crystal & symmetry & system & theory & result \\
\hline
Cu8Sb & I4/mmm & - & WC & near-Fermi-level density of states (DOS, window half-width ≈ 0.2 eV) 0.342 states/eV per atom \\
orthorhombic ScV$_{2}$N$_{3}$ & Immm & - & DFT (LDA) & near-Fermi-level density of states (DOS, window half-width ≈ 0.2 eV) 0.624 states/eV per atom \\
Hf4IrAu & P4/mmm & - & DFT-PBEsol & near-Fermi-level density of states (DOS, window half-width ≈ 0.2 eV) 0.521 states/eV per atom; arithmetic mean of the Voigt and Reuss shear moduli 62.58 GPa; VRH Young's modulus 166.0 GPa; elastic tensor component C$_{11}$ 224.6 GPa; elastic tensor component C$_{12}$ 132.6 GPa; elastic tensor component C$_{13}$ 132.3 GPa \\
orthorhombic Ti$_{2}$VAu & Ama2 & - & PBEsol+SOC & near-Fermi-level density of states (DOS, window half-width ≈ 0.2 eV) 0.841 states/eV per atom \\
RhPdZnGa & P4mm & - & DFT-HSE06 & near-Fermi-level density of states (DOS, window half-width ≈ 0.2 eV) 0.222 states/eV per atom; Fermi velocity averaged over the Fermi surface 8.093 10⁵ m/s \\
monoclinic MgLa$_{2}$Y & C2/m & - & HISS & near-Fermi-level density of states (DOS, window half-width ≈ 0.2 eV) 0.988 states/eV per atom \\
tetragonal Zr$_{2}$MoPd & P4/mmm & - & DFT (LDA) & near-Fermi-level density of states (DOS, window half-width ≈ 0.2 eV) 0.630 states/eV per atom; Fermi velocity averaged over the Fermi surface 3.737 10⁵ m/s \\
Ba2Rh2Zn & R-3m & +1.6% biaxial strain in the (10-10) plane, other dimensions held & DFT-r2SCAN & near-Fermi-level density of states (DOS, window half-width ≈ 0.2 eV) 0.686 states/eV per atom; strain energy 3.107 meV/atom; mean in-plane stress (negative in compression) 0.962 GPa \\
tetragonal Sc$_{3}$Co$_{2}$Ga & P4/mmm & -3.6% uniaxial strain along [001] & DFT-PBEsol & near-Fermi-level density of states (DOS, window half-width ≈ 0.2 eV) 0.506 states/eV per atom; degree of spin polarisation around E$_{F}$ 19.22 %; maximum local spin moment 0.541 μB; uniaxial stress σ (positive in tension) -3.679 GPa \\
monoclinic Ba$_{3}$Al$_{2}$In$_{4}$ & C2/m & at 6 GPa & DFT-r2SCAN & near-Fermi-level density of states (DOS, window half-width ≈ 0.2 eV) 0.443 states/eV per atom \\
PdCuGa2 & P4/mmm & - & DFT-HSE06 & near-Fermi-level density of states (DOS, window half-width ≈ 0.2 eV) 0.186 states/eV per atom; Fermi velocity averaged over the Fermi surface 12.63 10⁵ m/s \\
Ti2Cu3 & C2/m & - & DFT-PBEsol & near-Fermi-level density of states (DOS, window half-width ≈ 0.2 eV) 0.751 states/eV per atom; arithmetic mean of the Voigt and Reuss shear moduli 47.94 GPa; VRH Young's modulus 129.7 GPa; isotropically averaged Drude plasma energy 3.131 eV; directionally averaged resistivity–mean free path product 14.30 10⁻¹⁶ Ω m²; ν$_{VRH}$ 0.352 \\
tetragonal Ir$_{2}$Rh & I4/mmm & (100)-oriented surface, 5.4 Å film & DFT-r2SCAN & near-Fermi-level density of states (DOS, window half-width ≈ 0.2 eV) 1.766 states/eV per atom \\
tetragonal Hf$_{2}$WPd & P4/mmm & +1.5% uniaxial strain along [110] & LDA+SOC & near-Fermi-level density of states (DOS, window half-width ≈ 0.2 eV) 0.699 states/eV per atom; Fermi velocity averaged over the Fermi surface 3.851 10⁵ m/s \\
tetragonal Mn$_{2}$Pd$_{3}$Ni$_{5}$ & P4/mmm & - & DFT-r2SCAN & near-Fermi-level density of states (DOS, window half-width ≈ 0.2 eV) 0.783 states/eV per atom; degree of spin polarisation around E$_{F}$ -59.69 %; maximum local spin moment 3.632 μB \\
trigonal Nb$_{2}$WVC$_{4}$ & P3m1 & - & r²SCAN-L & near-Fermi-level density of states (DOS, window half-width ≈ 0.2 eV) 0.761 states/eV per atom \\
trigonal TiPt$_{2}$Se$_{4}$Te$_{2}$ & P$\bar{3}$m1 & - & r²SCAN+SOC & near-Fermi-level density of states (DOS, window half-width ≈ 0.2 eV) 0.313 states/eV per atom; maximum local spin moment 0.250 μB; largest absolute orbital contribution to an atom's magnetic moment 0.001 μB \\
orthorhombic HfV$_{2}$Mo$_{3}$ & Cmmm & - & optB86b-vdW & near-Fermi-level density of states (DOS, window half-width ≈ 0.2 eV) 1.025 states/eV per atom \\
cubic CsGaCl$_{3}$ & Pm$\bar{3}$m & - & optB86b-vdW & near-Fermi-level density of states (DOS, window half-width ≈ 0.2 eV) 0.178 states/eV per atom \\
tetragonal Ir$_{2}$RhPt & I$\bar{4}$m2 & - & DFT-PBEsol & near-Fermi-level density of states (DOS, window half-width ≈ 0.2 eV) 1.052 states/eV per atom; Fermi velocity averaged over the Fermi surface 4.736 10⁵ m/s; arithmetic mean of the Voigt and Reuss shear moduli 190.6 GPa; VRH Young's modulus 482.2 GPa; elastic tensor component C$_{11}$ 538.3 GPa; elastic tensor component C$_{12}$ 244.5 GPa \\
FePtMnNi5 & P4/mmm & - & DFT-r2SCAN & near-Fermi-level density of states (DOS, window half-width ≈ 0.2 eV) 0.809 states/eV per atom; degree of spin polarisation around E$_{F}$ -59.54 %; maximum local spin moment 3.767 μB \\
hexagonal Ru$_{3}$Co & P6$_{3}$/mmc & - & DFT-PBEsol & near-Fermi-level density of states (DOS, window half-width ≈ 0.2 eV) 0.932 states/eV per atom \\
tetragonal NbTi$_{3}$C$_{2}$N$_{2}$ & I4/mmm & on the lattice of HfTi3C2N2 & r²SCAN+D3(BJ) & near-Fermi-level density of states (DOS, window half-width ≈ 0.2 eV) 0.348 states/eV per atom \\
tetragonal V$_{5}$S$_{4}$ & I4/m & +1% uniaxial strain along [001], other dimensions held & vdW-DF2 & near-Fermi-level density of states (DOS, window half-width ≈ 0.2 eV) 0.683 states/eV per atom \\